First-principles data

| Crystal | Space group | System | Functional | Remark | ΔHf (EF = E_VBM + Eg/2) [eV] |
|---|---|---|---|---|---|
| Ag₂Mo₂O₇ | P-1, no. 2 | V_Ag defect, site 2i at 0.21 0.21 0.23, in equilibrium with the phases into which the crystal would decompose | r2SCAN with HSE06 band edges | further charges may be stable | 0.40 |
| AgSnO(PO₄) | C2/c, no. 15 | V_O defect, site 8f at 0.18 0.42 0.9, in equilibrium with the phases into which the crystal would decompose | r2SCAN with HSE06 band edges | further charges may be stable | 3.32 |
| MgZn₇O₈ | Cm, no. 8 | Zn_Mg defect, in the growth that favours it most | r2SCAN with HSE06 band edges | - | -0.10 |
| wurtz-kesterite Li₂ZnSnSe₄ | - | F_Se defect, site 2a at 0.38 0.33 0.25, in the growth that favours it most | r2SCAN with HSE06 band edges | further charges may be stable | 1.76 |
| post-perovskite MgGeO3 | Cmcm | F on O's site, site 4c at 0 0.92 0.25, in the growth that favours it most | r2SCAN with HSE06 band edges | further charges may be stable | 0.06 |
| PbSb2O6-type CaSb₂O₆ | P-31m, no. 162 | Ca_Sb defect, in the growth that favours it most | r2SCAN with HSE06 band edges | - | 6.96 |
| BiSnSbO₆ | P312, no. 149 | N_O defect, in the growth that favours it most | r2SCAN with HSE06 band edges | - | 2.80 |
| K₃AlP₂ | P-1, no. 2 | Si_Al defect, site 2i at 0.34 0.61 0.99, in the growth that favours it most | r2SCAN+rVV10 with HSE06 band edges | further charges may be stable | -0.02 |
| ZnTe | F-43m, no. 216 | Ni_Zn defect, in the growth that favours it most | r2SCAN+rVV10 with HSE06 band edges | - | 0.64 |
| Cd₄Te₃Se | R3m, no. 160 | V_Se defect, in the growth that favours it most | r2SCAN+rVV10 with HSE06 band edges | further charges may be stable | 1.41 |
| AgCuCdSiTe₄ | I-4, no. 82 | In_Cd defect, in the growth that favours it most | r2SCAN+rVV10 with HSE06 band edges | - | 0.69 |
| β-SiC | - | Ca_Si defect, in the growth that favours it most | r2SCAN with HSE06 band edges | - | 6.25 |
| La3YO6 | R-3 | F on O's site, site 18f at 0.03 0.21 0.41, in the growth that favours it most | r2SCAN with HSE06 band edges | - | -1.26 |
| Sr₃GeO₅ | P4/ncc, no. 130 | C_O defect, site 16g at 0.08 0.66 0.4, in the growth that favours it most | r2SCAN with HSE06 band edges | - | 3.49 |
| Ag₂AlBSe₄ | I-4, no. 82 | Mg_Al defect, in the growth that favours it most | r2SCAN with HSE06 band edges | - | -0.08 |
| CuScHfSe₄ | Imma, no. 74 | Zr_Sc defect, in the growth that favours it most | r2SCAN with HSE06 band edges | further charges may be stable | 0.00 |